DFT results

Task: estimate the PBE result for monoclinic Ga4B3P7 (space group No. 8).
Answer: unit cell volume (Z = 2) 461.1 Å³ and volume per atom 16.47 Å³

Task: estimate the r2SCAN result for cubic AlVO4 (space group No. 216).
Answer: cell volume (Z = 4) 502.5 Å³

Q: What does HSE06 give for orthorhombic HfZr3C4 (space group No. 65)?
A: The unit cell volume is 204.8 Å³, the number of atoms in the cell is 16 and the volume per atom is 12.80 Å³.

Q: What does r2SCAN give for orthorhombic MgYGaSn (space group No. 47)?
A: The cell volume (Z = 1) is 89.61 Å³.

Q: What does PBEsol give for Sb2Te3 (space group R-3c)?
A: The cell volume V (hexagonal axes, Z = 6) is 1048 Å³.

Q: What does MACE-MPA-0 (machine-learned potential) give for orthorhombic Mn5NiSnGe (space group No. 38)?
A: The conventional cell volume (16 atoms) is 213.2 Å³.

Task: estimate the AM05 result for trigonal AuCu5Sn6 (space group No. 164).
Answer: volume of the conventional unit cell 229.9 Å³, number of atoms in the cell 12 and volume per atom 19.16 Å³

Task: estimate the vdW-DF3-opt2 result for Cu2MnAl Heusler alloy (space group Fm-3m).
Answer: conventional cell volume 204.0 Å³, number of formula units Z 4 and volume per atom 12.75 Å³

Q: What does r2SCAN give for orthorhombic LaNi (space group No. 63)?
A: The volume of the unit cell (8 atoms) is 181.8 Å³.

Task: estimate the r2SCAN result for HfPSe (space group Immm).
Answer: volume of the conventional unit cell (Z = 4) 226.6 Å³

Q: What does HSE06 give for orthorhombic CuV2O6 (space group No. 65)?
A: The cell volume V is 274.0 Å³ and the number of formula units Z is 2.

Q: What does MEAM (force field) give for cubic Co (space group No. 225)?
A: The volume of the conventional unit cell (4 atoms) is 44.23 Å³ and the volume per atom is 11.06 Å³.

Q: What does PBEsol give for tetragonal VPO5 (space group No. 129)?
A: The conventional cell volume (14 atoms) is 163.6 Å³.

Q: What does rigid-ion Morse (force field) give for ilmenite ZnSnO3?
A: The unit cell volume (hexagonal axes) is 336.6 Å³ and the number of formula units Z is 6.

Q: What does optB86b-vdW give for tetragonal LaCuOS (space group No. 129)?
A: The unit cell volume is 133.0 Å³, the number of atoms in the cell is 8 and the volume per atom is 16.62 Å³.

Q: What does PBEsol give for Ba2In2O5 (space group Ima2)?
A: The conventional cell volume is 604.8 Å³ and the number of atoms in the cell is 36.